DFT results

compound  symmetry  case  functional  remark  result
Cr1 V1 W6  No. 65  -  DFT (r2SCAN)  -  ⟨V_Bader⟩(V) 10.0 Å3; ⟨V_Bader⟩(W) 16.5 Å3; ⟨V_Bader⟩(Cr) 11.2 Å3
Ba1 P2  No. 14  mobile holes (h⁺)  HSE06 + SOC  -  thermopower S with 1e+18 carriers/cm³ at 900 K 695 μV/K; thermopower S with 1e+19 carriers/cm³ at 900 K 552 μV/K; thermopower S with 1e+20 carriers/cm³ at 900 K 356 μV/K; thermopower S with 1e+21 carriers/cm³ at 900 K 170 μV/K
O8 Si1 Sn6  No. 186  (10-10)-oriented surface, terminated by Sn over O  DFT (r2SCAN)  -  surface energy γ 0.21 J/m^2
Cr1 Hf1 Pt6  No. 123  -  r2SCAN-L  -  density of electronic states g(E) within roughly 0.2 eV on either side of the Fermi level 0.959 states/eV per atom; spin polarisation near the Fermi level 43.49 %; highest spin moment of any atom 3.293 μ_B
B2 Fe1 O4  No. 2  at 600 K  r2SCAN+U  -  κL,a 10 W m-1 K-1; lattice thermal conductivity κl in the b direction 5.5 W m-1 K-1; lattice thermal conductivity along [001] 5.4 W m-1 K-1
Y5Pd2Sn  I4/mcm  -  DFT (r2SCAN)  -  CIE 1976 lightness 76; CIELAB a* 2; b* (CIELAB color) 11; C* (CIELAB color) 11
germanium  -  substitutional lead, in the growth that favours it most  r2SCAN with HSE06 band edges  -  charge-state 0 formation energy (EF at the VB maximum) 0.93 eV
Tl3Bi3TiS8  R-3m  -  r2SCAN+rVV10  -  shortest Ti–S bond length 2.49 Å; shortest Bi–S bond length 2.79 Å; shortest Tl–S bond length 3.11 Å
MgSi(BO3)2  R-3  -  DFT (r2SCAN)  -  hull distance 61 meV atom⁻¹; atomisation energy per atom 6.36 eV/atom; crystallographic density Dx 3.45 g/cm³
Au3 Mn1 Pd4  No. 139  -  DFT (r2SCAN)  -  Mn 3d PDOS at EF (states/eV/Mn atom) 0.13; Pd 4d PDOS at EF (states/eV/Pd atom) 0.39; Au 5d PDOS at EF (states/eV/Au atom) 0.11
F6 Mg1 Rb1 Tl1  No. 74  -  DFT (r2SCAN)  -  electron mass parallel to the b-axis 0.74 mₑ; me*[100] 1.0 mₑ; c-axis electron effective mass 1.1 mₑ
barium tetratitanate  No. 59  chlorine atom occupying an oxygen lattice site, site 4e at 0.25 0.6 0.94  r2SCAN with HSE06 band edges  further charges may be stable  (+/0) donor level above the valence band 3.83 eV; (+/0) donor level below the conduction band 0.60 eV
Pb2 Ra5 Te4  No. 166  -  HSE06 with spin-orbit coupling  -  calculated band-gap energy 0.48 eV
ordered NiSb0.25As0.75  No. 164  -  DFT (PBEsol)  -  E_form -0.30 eV/atom
Ge3 Ni1 Pt4 Sr2  No. 115  -  DFT (r2SCAN)  -  absolute value of eQV_zz/h at the nickel nucleus 7.37 MHz; highest zero-field quadrupole resonance frequency of the Ni nuclei 4.01 MHz
Cd2Hg2SSe3  P3m1  -  DFT (PBEsol)  -  min. optical phonon freq. at Γ (imag. as negative) 19.38 cm⁻¹